DFT results

In3Se2S (Cm, No. 8), isolated sheet, 1 layer by r2SCAN+D3(BJ) -> energy of cleavage 0.3 J/m2